[r²SCAN] Ti4C3N (No. 221): volume of the unit cell = 79.57 Å³, number of formula units Z = 1
[r²SCAN] Sc3GeN (No. 221): volume of the unit cell (5 atoms) = 82.20 Å³, volume per atom = 16.44 Å³
[r2SCAN+rVV10] CoC4 (C2/m): unit cell volume (Z = 2) = 74.40 Å³, volume per atom = 7.440 Å³
[WC] HfCuGa5 (No. 123): conventional cell volume (Z = 1) = 116.3 Å³
[MACE-MPA-0 (machine-learned potential)] Ti3MnPd4 (P4/mmm): cell volume V = 120.8 Å³, number of formula units Z = 1, volume per atom = 15.10 Å³
[BEEF-vdW] ZrNb3C2N2 (No. 156): unit cell volume (8 atoms) = 93.51 Å³, volume per atom = 11.69 Å³
[r2SCAN+rVV10] Cs2SrCaBi2 (No. 11): unit cell volume = 516.2 Å³, number of formula units Z = 2, volume per atom = 43.02 Å³
[r²SCAN] BaIr2Zn2 (No. 139): volume of the conventional unit cell = 201.1 Å³, number of formula units Z = 2
[r²SCAN] Sr2VInAl2S8 (No. 111): unit cell volume = 348.2 Å³, number of atoms in the cell = 14
[r²SCAN] Fr4CuBr3 (No. 65): cell volume = 833.1 Å³, number of formula units Z = 2
[r2SCAN+rVV10] Zn4Se3F2 (I41/amd): unit cell volume (Z = 4) = 697.0 Å³, volume per atom = 19.36 Å³
[r²SCAN] BaSn(SO4)2 (No. 147): cell volume = 190.1 Å³, number of atoms in the cell = 12, volume per atom = 15.84 Å³